First-principles data

| Compound | Space group | Method | Theoretical band gap [eV] |
|---|---|---|---|
| triclinic Mg4Ge2SnSiN8 | P1, #1 | HSE06@PBE | 3.7 |
| rhombohedral Mo2NbTe5I | R3m, #160 | HSE06 | 0.5 |